[PET-MAD-S 1.6 (machine-learned potential)] S2Ta2Te4W (space group No. 8) (remark: doubtful: it includes the strain energy of another functional's geometry): E_mix (ref. Ta2WTe6 and Ta2WS6, both C2/m) = 24.33 meV atom⁻¹